Computed values

## Ir3Ge7-type trimolybdenum heptaantimonide
r²SCAN results
unit cell volume: 892.0 Å³
number of formula units Z: 4

## Sr₃LaAl₈ (space group Pmma)
BEEF-vdW results
cell volume (Z = 2): 593.8 Å³